* orthorhombic Cd6STe5 [C222], substitutional antimony impurity at the tellurium site (site 1 of 3), 1 in 20: MS1 (remark: doubtful: the moment doesn't fit the electron count, so bands are partly filled on this k-mesh) total spin magnetic moment of the cell 0.758 μB, maximum site-projected spin moment 0.142 μB
* double perovskite MoCaSr2O6, substitutional silver impurity at the calcium site, 1 in 4: GGA-PBEsol total spin magnetic moment of the cell 1 μB, maximum site-projected spin moment 0.401 μB
* tetragonal CuNa5O2S [P4/mmm], substitutional cobalt impurity at the copper site, 1 in 4: r²SCAN total spin magnetic moment of the cell 2 μB, maximum site-projected spin moment 1.876 μB
* cubic Ni2GeO4 [Fd-3m], substitutional gold impurity at the germanium site, 1 in 4: r²SCAN (remark: doubtful) total spin magnetic moment of the cell 13 μB, maximum site-projected spin moment 1.569 μB
* triclinic Cs2PSe5 [P-1], substitutional tellurium impurity at the phosphorus site, 1 in 4: mTASK total spin magnetic moment of the cell 0.997 μB, maximum site-projected spin moment 0.297 μB
* rhombohedral Cr3Cu2AsS8 [R-3m], neutral chromium-on-copper antisite defect, 28-atom cell: HSE06 total spin magnetic moment of the cell 20.03 μB, maximum site-projected spin moment 3.137 μB
* Mg2InAl3O8 [C2/m], neutral Al vacancy (6-fold site), 28-atom cell: r²SCAN total spin magnetic moment of the cell 3 μB, maximum site-projected spin moment 0.584 μB
* cubic TaKO3, substitutional gallium impurity at the tantalum site, 1 in 8: LDA (remark: doubtful: the moment doesn't fit the electron count, so bands are partly filled on this k-mesh) total spin magnetic moment of the cell 1.333 μB, maximum site-projected spin moment 0.111 μB
* orthorhombic Mg2SiO4 [Cmc21], substitutional manganese impurity at the silicon site, 1 in 6: r²SCAN total spin magnetic moment of the cell 3 μB, maximum site-projected spin moment 2.587 μB
* zinc-blende BeS [F-43m], Ir substituting for Be, 1 in 27: r²SCAN total spin magnetic moment of the cell 3 μB, maximum site-projected spin moment 1.391 μB
* cubic ZnCu6O8 [Fm-3m], substitutional manganese impurity at the zinc site, 1 in 4: r²SCAN (remark: doubtful) total spin magnetic moment of the cell 6.165 μB
* trigonal Cr5Ba5O14 [P-3m1], substitutional tantalum impurity at the chromium site (site 3 of 3), 1 in 5: LDA+U (remark: not the ground state) total spin magnetic moment of the cell 11 μB, maximum site-projected spin moment 2.886 μB
* hexagonal CdKCO3F [P-6c2], neutral vacant fluorine site, 42-atom cell: GGA-PBEsol total spin magnetic moment of the cell 1 μB, maximum site-projected spin moment 0.054 μB
* rhombohedral GdNaSe2 [R-3m], substitutional sulfur impurity at the selenium site, 12.5% S: GGA-PBEsol total spin magnetic moment of the cell 28 μB, maximum site-projected spin moment 6.936 μB
* orthorhombic HfLi2Cs2Se4 [C222], substitutional strontium impurity at the cesium site, 1 in 8: GGA-PBEsol (remark: doubtful: the moment doesn't fit the electron count, so bands are partly filled on this k-mesh) total spin magnetic moment of the cell 0.554 μB, maximum site-projected spin moment 0.067 μB
* monoclinic LaAcK2S4 [P2/m], substitutional zirconium impurity at the lanthanum site, 1 in 4: r2SCAN+rVV10 total spin magnetic moment of the cell 1 μB, maximum site-projected spin moment 0.480 μB